Computed values

r2SCAN+rVV10 predicts that LaInBr (space group R-3m) has a conventional cell volume (hexagonal axes, Z = 6) of 578.2 Å³ and a volume per atom of 32.12 Å³.
MACE-MPA-0 (machine-learned potential) gives MnCoCuPb (space group F-43m) a cell volume V (Z = 4) of 242.5 Å³.
r²SCAN gives Cr8MnNi3 (space group C2/m) a cell volume V of 596.2 Å³ and a number of formula units Z of 4.
SevenNet-0 (machine-learned potential) gives BiRuO3 (space group R3c) (remark: doubtful: it relaxed to a cell whose proportions differ from the given one's by over 8%) a volume of the unit cell (hexagonal axes, Z = 6) of 392.5 Å³.
rev-vdW-DF2 gives CoNiBr4 (space group C2/m) a unit cell volume of 279.5 Å³ and a number of atoms in the cell of 12.
r²SCAN gives CsKNaSb (space group P-3m1) a unit cell volume of 333.3 Å³ and a number of formula units Z of 2.
r²SCAN predicts that HgZn3SeTe3 (space group Amm2) has a volume of the conventional unit cell of 459.7 Å³ and a number of atoms in the cell of 16.
GGA-PBEsol predicts that Pb3CdTe4 (space group P4/mmm) has a unit cell volume (Z = 1) of 255.6 Å³.
r²SCAN predicts that ScCrB4 (space group Cmmm) has a volume of the conventional unit cell of 215.8 Å³, a number of atoms in the cell of 24 and a volume per atom of 8.990 Å³.
r2SCAN+rVV10 gives BiCl3 (space group Pnma) a unit-cell volume (16 atoms) of 415.7 Å³ and a volume per atom of 25.98 Å³.
GGA-PBEsol gives Hf2Ir (space group I4/mmm) a unit-cell volume of 109.4 Å³, a number of atoms in the cell of 6 and a volume per atom of 18.23 Å³.
GGA-PBEsol predicts that KN3 (space group R-3m) has a volume of the conventional unit cell (hexagonal axes, 12 atoms) of 240.1 Å³.